compound; space group; system; functional; remark; result
NaLi4I5; I4/mmm; -; r²SCAN+rVV10; -; heat of formation -1.38 eV atom⁻¹
Al3GaIn4N8; Pm, monoclinic; Cd_In (site 2 of 4), site fraction 1/8; HSE06; -; substitution energy E_sub 2.68 eV
Ga3CuZr4; Pmm2, orthorhombic; -; r²SCAN; -; heat of formation -0.54 eV atom⁻¹
ordered Hf0.75Zr0.25O2; I-42m, tetragonal; -1% biaxial strain parallel to (001); r²SCAN; -; electron effective mass m* 0.95 m0
Li3Pu3VS8; R-3m; -; r²SCAN; -; heat of formation -1.73 eV atom⁻¹
Ba5P2O2; Ima2; O vacancy, site 4a at 0 0 0.4; r²SCAN+rVV10 with HSE06 band edges; -; FWHM at 300 K of the luminescence from electron capture by a centre of charge +2 0.35 eV
Al3MnHf2; R-3m, rhombohedral; -; r²SCAN; -; heat of formation -0.48 eV atom⁻¹
C26H20B2Br2N4O4; P-1, triclinic; -; r²SCAN+rVV10; -; "energy above the convex hull 272 meV atom⁻¹; E_coh 5.27 eV atom⁻¹; theoretical density 1.75 g/cm^3"
langasite-type SnGa5La3O14; -; Va_O, at (x, y, z) = (0.08, 0.23, 0.76), Wyckoff 6g; r²SCAN with HSE06 band edges; "further charges may be stable; By its imaginary polar vibration the perfect crystal would distort at 0 K, and these numbers are for the undistorted form"; "(2+/0) charge transition level above the VBM 3.00 eV; (2+/0) charge transition level below the CBM 2.17 eV"
stannite-type SnZnAg2S4; -; -; r²SCANh; -; "calculated direct gap Eg,dir 1.284 eV; median of the optical transition energies 6.281 eV"
CoZn2O4; P4_122, tetragonal; -; r²SCAN+U; without LO-TO splitting; ω_max(Γ) 673 cm⁻¹
RuNiYSi2; I-4m2, tetragonal; -; r²SCAN; -; "shear modulus μ 93.2 GPa; E 233 GPa; Poisson's ratio σ 0.25; theoretical density 6.50 g/cm^3; inverse volume compressibility 156 GPa; universal anisotropy factor AU 0.25"
AgLaCaSe3; P2_1/m, monoclinic; (001) surface, thickness t = 17.9 Å; LDA; -; E_vac − E_CBM 4.43 eV
Al2ZnO4 spinel; -; sheared by +4.5% between the [001] and [110] axes; r²SCAN; -; electron effective mass m* 0.37 m0
K2Na(CO3)(HCO3)·2H2O; Pnma, orthorhombic; (010) surface, terminated by K over O; r²SCAN+rVV10; -; out-of-plane displacement of outer potassium atoms (positive away from the slab centre) -0.15 Å
pyrochlore Sn2Nd2O7; -; temperature: 300, grain: 20; r²SCAN; -; "highest principal lattice thermal conductivity (LTC) at 300 K from an r2SCAN phonon BTE calculation 5.77 W/m·K; mean κ_lat at 300 K with no phonon–isotope scattering (r2SCAN phonon BTE) 5.81 W/m·K; four-phonon scattering rate of heat-carrying phonons normalized to their total rate at 300 K (Boltzmann equation, r2SCAN functional) 7.1 %; phonon mean free path at 50% cumulative lattice thermal conductivity at 300 K (BTE, r2SCAN) 89.1 nm; r2SCAN phonon thermal conductivity in the a direction at 300 K from Boltzmann transport theory 5.77 W/m·K; κ_lat,b (300 K, BTE, r2SCAN) 5.77 W/m·K"